Computed values

Within HSE, RbNa2Bi (Pmmn) (remark: doubtful: it includes the strain energy of another functional's geometry) is found to have an E_form of -0.44 eV per atom.
Within PET-OMat-S (machine-learned potential), Hf2VN3 (Immm, no. 71) is found to have a lowest ω_opt(Γ) (< 0 if imaginary) of 45.47 1/cm.
Within HSE, CaScSi3O8(OH) (P-1, no. 2) is found to have a calculated minimum vertical gap between the valence and conduction bands of 7.19 eV and a bandgap calculated with spin–orbit coupling (SOC) of 7.19 eV.
Hf3Zn2In (P4/mmm, no. 123) (+0.5% uniaxial strain parallel to [001]) was studied in PET-OMat-S (machine-learned potential), where its lowest ω_opt(Γ) (< 0 if imaginary) equals 60.82 1/cm.
the W2FeB2(100) surface (P4/mbm, no. 127) (B-terminated, with W beneath) was studied in r²SCAN, where its work function Φ equals 4.82 eV.
Within PBEsol+D3, Ba3OS2 (P-3m1) (P3m1 order with 33% unlike pairs) (remark: doubtful: it includes the strain energy of another functional's geometry) is found to have a total energy with respect to the P-3m1 configuration with 33% unlike-atom pairs of 0.008 meV/atom.
Within HSE, an Al vacancy (V_Al) in AgHg2AlTe4 (I-42m, no. 121) (remark: further charges may be stable) is found to have a (0/-) acceptor level above the valence band of 0.39 eV, a (0/-) acceptor level below the conduction band of 0.58 eV, a (-/3-) transition level above the valence band of 0.74 eV and a (-/3-) transition level below the conduction band of 0.23 eV.
Within r²SCAN, ordered Hf2.5Ti0.5In2 (P4/mmm, no. 123) is found to have a reflectance at a wavelength of 450 nm of 47 %, a reflectance at a wavelength of 550 nm of 49 %, a reflectance at a wavelength of 633 nm of 49 % and a reflectance at a wavelength of 650 nm of 49 %.